Computed values

ZrRhAg₂ (I4/mmm, #139) | PBEsol+DMFT | linear specific heat coefficient γ: 2.432 mJ/(mol K²)
BiTiO₃ (P6₃/mmc, #194) | PBEsol+DMFT | linear specific heat coefficient γ: 15.640 mJ/(mol K²)
Hf₃ZrRh₂ (P4mm, #99) | PBEsol+DMFT | linear specific heat coefficient γ: 11.142 mJ/(mol K²)
pyrite-type FeTe₂ (Pa3̄, #205) | PBEsol+DMFT | linear specific heat coefficient γ: 1.497 mJ/(mol K²)
VPd2Cu (Cmmm) | PBEsol+DMFT | linear specific heat coefficient γ: 12.480 mJ/(mol K²)
Rb₂PdPtO₄ (Amm2, #38), -1.2% biaxial strain in the (100) plane | PBEsol+DMFT | linear specific heat coefficient γ: 29.984 mJ/(mol K²)
CaNiGe (P4/nmm) | PBEsol+DMFT | linear specific heat coefficient γ: 5.832 mJ/(mol K²)
CaCoSb₂ (P4/nmm, #129), at 2 GPa | PBEsol+DMFT | linear specific heat coefficient γ: 13.228 mJ/(mol K²)
MoPt₂ (Immm, #71) | PBEsol+DMFT | linear specific heat coefficient γ: 4.695 mJ/(mol K²)
VPd₅ (Cmmm, #65) | PBEsol+DMFT | linear specific heat coefficient γ: 32.730 mJ/(mol K²)
Hf₂Mo (I4/mmm, #139), on the lattice of Ti2Mo | PBEsol+DMFT | linear specific heat coefficient γ: 9.087 mJ/(mol K²)
CrCo₃ (Pm3̄m, #221) | PBEsol+DMFT | linear specific heat coefficient γ: 19.804 mJ/(mol K²)
CaTi₂Ir₂ (I4/mmm, #139), at 2.5 GPa | PBEsol+DMFT | linear specific heat coefficient γ: 10.900 mJ/(mol K²)
Cu₂WSe₅ (C2/m, #12) | PBEsol+DMFT | linear specific heat coefficient γ: 7.224 mJ/(mol K²)
Hf₃TiN₃ (R3m, #160) | PBEsol+DMFT | linear specific heat coefficient γ: 13.909 mJ/(mol K²)
TaVNi₆ (Cmmm, #65) | PBEsol+DMFT | linear specific heat coefficient γ: 13.704 mJ/(mol K²)
AgIr2Cu (P4/mmm) | PBEsol+DMFT | linear specific heat coefficient γ: 13.856 mJ/(mol K²)
ScRuCo₂C (P4/mmm, #123), +2% biaxial strain in the (001) plane | PBEsol+DMFT | linear specific heat coefficient γ: 17.955 mJ/(mol K²)
W₃Mo (Fm3̄m, #225) | PBEsol+DMFT | linear specific heat coefficient γ: 4.900 mJ/(mol K²)
CoNi₅ (P6̄2m, #189), on the lattice of CoPd5 | PBEsol+DMFT | linear specific heat coefficient γ: 355.86 mJ/(mol K²)
IrNi6Ag5 (Immm) | PBEsol+DMFT | linear specific heat coefficient γ: 78.32 mJ/(mol K²)
La₂Pd₃Ge (R3̄m, #166) | PBEsol+DMFT | linear specific heat coefficient γ: 8.178 mJ/(mol K²)
Sr₈CoIrAu₂ (I4/mmm, #139) | PBEsol+DMFT | linear specific heat coefficient γ: 8.76 mJ/(mol K²)
Co₃Si₂ (R3̄m, #166) | PBEsol+DMFT | linear specific heat coefficient γ: 24.905 mJ/(mol K²)